Within r²SCAN with spin–orbit coupling, holes in Ba2AuN (space group R-3m) (remark: The undoped crystal's own electrons and holes change the coefficient by 10 μV/K or more up to 10¹⁸ per cm³ at 600 K and up to 10¹⁹ at 900 K, and the second set's often at heavier doping and lower temperature too. Those values, of which some even have their sign reversed, hang on the gap, and on giving electrons and holes the same relaxation time. r2SCAN usually makes a gap too narrow. HSE06 gives these bands a gap of 0.93 eV) is found to have a Seebeck coefficient at 300 K (doping 1e+18 per cm³) of 660 μV/K, a Seebeck coefficient at 300 K (doping 1e+19 per cm³) of 462 μV/K, a Seebeck coefficient at 300 K (doping 1e+20 per cm³) of 270 μV/K and a Seebeck coefficient at 300 K (doping 1e+21 per cm³) of 101 μV/K.
Within DFT (r2SCAN), α-cobalt (space group P63/mmc, No. 194) (at 600 K) is found to have a frequency below which heat is carried (50%) of 155 cm-1 and a frequency below which heat is carried (90%) of 219 cm-1.
Within DFT (r2SCAN), LiSmO2 (space group P21/c, No. 14) is found to have a field gradient Vzz (Li) of 0.139 ×10²¹ V/m², a field gradient's asymmetry (Li) of 0.79, a quadrupole coupling size (Li) of 0.134 MHz and a highest NQR line (Li) of 0.074 MHz.
Within DFT (r2SCAN), Ce2Te4O11Cl2 (space group P-1) is found to have an electron density of states mass of 36 m_e, an effective density of conduction states at 300 K of 5.5e+21 per cm³, a distance to the next conduction band of 0.01 eV, a hole mass of 1.2 m_e, a hole mass within layers of 1.2 m_e and a hole density of states mass of 1.2 m_e.
A neutral N vacancy (next to 2 Ga and 4 Sc) in ScGaN2 (space group C2/m) (32-atom cell) was studied in hybrid DFT (HSE06), where its calculated widest gap near the Fermi level equals 1.118 eV and its calculated gap between filled and empty levels equals 0.000 eV.
Within r²SCAN+rVV10, CsTlPdCl4 (space group Pmmm, No. 47) is found to have an electron mass (along b) of 0.75 m_e, an electron mass (along c) of 1.2 m_e and an electron mass (along a) of 11 m_e.
monolayer BiOCl on NbN(100) was studied in r²SCAN+rVV10 with HSE06 band edges (remark: this method failed a lab check: a barrier's change between two contacts, against spectra), where its hole barrier equals 4.154 eV.
Within DFT (r2SCAN), CrNi3Rh4 (space group Pmma, No. 51) is found to have a volume of 12.6 Å³/atom.
Within DFT (r2SCAN), KCrSe2 (space group R-3m, No. 166) is found to have a formation energy of -1.13 eV/atom.
Zn2Ni3As (space group R-3m, No. 166) was studied in MACE-MPA-0 (machine-learned potential), where its lowest optical phonon at the zone centre (negative if imaginary) equals -52.52 cm⁻¹.
Within r²SCAN-L, FeCo2Pd (space group P4/mmm) (on the lattice of FeCo2Ni) is found to have a net magnetic moment of 1.57 μB/atom.
CoCuAl2 (space group I4/mmm, No. 139) (-2% uniaxial strain along [110]) was studied in DFT-PBEsol, where its volume equals 12.0 Å³/atom.
Within DFT (r2SCAN), Co2ZnIn5 (space group P42/m, No. 84) is found to have a mean spins with what they induce (Co) of 0.50 μB.
Within DFT (r2SCAN), LaRh2P2 (space group P4/nmm, No. 129) is found to have a percent change of axes for 1 percent of volume (a) of 0.35 and a percent change of axes for 1 percent of volume (c) of 0.31.
Within r²SCAN+U+rVV10, Cu2SbCl6 (space group C2) is found to have a volume of 24.6 Å³/atom.
Within hybrid DFT (HSE06), Ag4Al3 (space group I4mm, No. 107) is found to have a density of states within about 0.4 eV of the Fermi level of 0.287 states/eV per atom.